SrBiO3 [R3], temperature: 900, doping: 19 by scattering in proportion to the density of states in r2SCAN with spin-orbit coupling -> Seebeck coefficient at 900 K and an electron concentration of 10¹⁹ cm⁻³ (scattering rate proportional to the DOS) -569 μV K⁻¹, thermopower at 900 K for 10¹⁹ cm⁻³ hole doping with a scattering rate proportional to the density of states 758 μV K⁻¹
La₃Au₃Sb₄ [I-43d, no. 220], temperature: 900, bands: hse06, doping: 19 by Boltzmann transport with scattering in proportion to the density of states (r2SCAN's bands fitted to HSE06's, with spin-orbit coupling) -> Seebeck coefficient at 900 K and an electron concentration of 10¹⁹ cm⁻³ (scattering rate proportional to the DOS) -290 μV K⁻¹, thermopower at 900 K for 10¹⁹ cm⁻³ hole doping with a scattering rate proportional to the density of states 155 μV K⁻¹